Calculations on LuInF4 (C2/c, #15) with r²SCAN yield a unit cell volume (Z = 4) of 426.2 Å³ and a volume per atom of 17.76 Å³.

With r²SCAN, we obtain for YInSe3 (P21/m) a unit cell volume (Z = 2) of 309.9 Å³.

Calculations on Li8SiGeO8 (Amm2, #38) with rigid-ion Morse (force field) yield a unit cell volume of 342.8 Å³ and a number of formula units Z of 2.

With revPBE, we obtain for IrS2 (Pnma) a unit cell volume (24 atoms) of 416.9 Å³.